{"formula": "ordered Zr0.5Hf0.5Br0.5Cl2.5", "sg": "Cm", "xc": "rev-vdW-DF2", "mean interatomic distance between chlorine and its 2 nearest neighbouring atoms [angstrom]": 2.535, "mean interatomic distance between bromine and its 2 nearest neighbouring atoms [angstrom]": 2.673}